First-principles data

GaSe (dopant: Zn, doping density: 10^17.6/cm³, growth: 900 °C at anion share 0.9) by r2SCAN => log10 of the holes per cm³ 17.01, supersaturation -0.368 eV
AlCoLiNaO4 [No. 8] by DFT (PBEsol) (remark: doubtful) => static dielectric constant 12.8
CsClO4·H2O [No. 4] by HSE06 hybrid DFT => theoretical band gap 7.59 eV
ScNi4B [P6/mmm] by r2SCAN meta-GGA => density 7.03 g/cm³, energy above competing phases 18 meV/atom, cohesive energy 5.25 eV/atom, states at Fermi level 0.42 per eV per atom
AgCl6InRb2 double perovskite by r2SCAN+rVV10 => density 3.65 g/cm³, energy above competing phases 1 meV/atom, cohesive energy 3.21 eV/atom
Cl3NaV [No. 63] by r2SCAN+U+rVV10 => volume 24.1 Å³/atom
AuSb8 [No. 164] by DFT (PBEsol) => magnetic moment 0.00 μB/atom
In2PPt6W2 [No. 123] by r2SCAN meta-GGA => formation energy -0.03 eV/atom